DFT results

## Ba4Pd2Zn in Cm
r2SCAN results
electrons per atom (filled shells, Ba 5p): 6.0
band centre from the Fermi level (filled shells, Ba 5p): -14.33 eV
electrons per atom (filled shells, Pd 4d): 9.7
band centre from the Fermi level (filled shells, Pd 4d): -2.78 eV
electrons per atom (filled shells, Zn 3d): 10
band centre from the Fermi level (filled shells, Zn 3d): -7.41 eV

## Ba7Ga(BO3)6 in R-3
r2SCAN results
mean on site force constant (Ba): 88 N/m
mean on site force constant (Ga): 181 N/m
mean on site force constant (B): 556 N/m
mean on site force constant (O): 264 N/m